a hydrogen-like model (on r2SCAN's band mass) gives interstitial K in beta′-MoO3 (P21/c) (remark: a hydrogen-like estimate) a defect's donor level, below the conduction-band bottom of 0.01 eV and a defect's deepest level, from the nearer band edge of 0.01 eV. r2SCAN, against HSE06's band edges gives Ga(Sn) in Cd2SnSiP4 (#82) a defect's donor level, below the conduction-band bottom of 1.93 eV.